## Na2HOCl (P2_1/m, monoclinic)
HSE06+BSE results
electron–hole binding energy of the lowest direct excitonic state: 1.169 eV
spectral position of the lowest-energy bright exciton: 4.478 eV
refractive index at 589 nm including excitonic effects: 1.717